Calculated properties

Q: What does DFT (r2SCAN) give for tetragonal vanadium(IV) sulfide (VS2) in I-4m2, No. 119?
A: The conventional cell volume (24 atoms) is 438.5 Å³.